compound, space group, case, measured, functional, remark, result
LaAuCo2, R3m, -, -, PBEsol+DMFT, -, coefficient of the T-linear term in the electronic heat capacity 69.60 mJ/(mol K²)
Ti2IrZn, Cmcm, -, -, r²SCAN, -, energy above the convex hull 49 meV per atom; cohesive energy of the solid 5.08 eV per atom; DOS at E_F 0.80 per eV per atom; Sommerfeld parameter γ from the bare DOS at E_F 7.56 mJ/(mol K²); mass per unit volume 9.82 g cm⁻³; formation energy with SOC -0.591 eV per atom
rhombohedral BaTiO3, -, at 16 GPa, "BaTiO3 (tetragonal, P4mm) at ambient pressure: standard entropy = 108 J/(mol K)", PBEsol, -, entropy S at T = 298.15 K 97.10 J/(mol K)
Y8Cu7MgO20, P1, -, -, "harmonic phonons (r²SCAN+U, with PBEsol+U's Born charges)", -, "r2SCAN+U vibrational entropy S_vib at 298 K 749 J/(mol K); r2SCAN+U harmonic constant-volume heat capacity at 298 K 720 J/(mol K); lowest vibrational frequency among modes that double the unit cell (r2SCAN with Hubbard U, negative for an unstable mode) 38 cm^-1; first phononic bandgap edge ratio f_upper/f_lower from r2SCAN+U (1 when there is no gap) 1; highest zone-centre mode frequency from r²SCAN+U, neglecting LO–TO splitting 638 cm^-1; largest imaginary phonon frequency (r2SCAN+U, reported as negative, 0 if none) 0 cm^-1"
Hf3Se2, I4/mmm, -, -, r²SCAN+rVV10, -, energy above the convex hull 39 meV per atom; cohesive energy of the solid 6.18 eV per atom; DOS at E_F 0.30 per eV per atom; Sommerfeld parameter γ from the bare DOS at E_F 3.55 mJ/(mol K²); mass per unit volume 10.91 g cm⁻³; formation energy with SOC -1.082 eV per atom
MoMnIr2, P4/mmm, -, -, r²SCAN, -, energy above the convex hull 128 meV per atom; cohesive energy of the solid 6.05 eV per atom; DOS at E_F 0.61 per eV per atom; Sommerfeld parameter γ from the bare DOS at E_F 5.76 mJ/(mol K²); mass per unit volume 15.76 g cm⁻³; formation energy with SOC -0.279 eV per atom
La4Ru2Pt, Cc, -, -, r²SCAN, -, energy above the convex hull 43 meV per atom; cohesive energy of the solid 5.38 eV per atom; DOS at E_F 0.61 per eV per atom; Sommerfeld parameter γ from the bare DOS at E_F 10.08 mJ/(mol K²); mass per unit volume 8.58 g cm⁻³; formation energy with SOC -0.507 eV per atom
a-Fe60B25Nb15, -, -, -, r²SCAN, a learned potential made the glass, vibrational entropy S_vib at 300 K 2.90 k_B per atom; zero-point vibrational energy 52.2 meV per atom